Computed values

InVO4-I, C atom occupying an O lattice site (C_O) (site 4 of 5), 1 out of 16 | mBEEF (remark: doubtful: it includes the strain energy of another functional's geometry) | substitution energy: 7.52 eV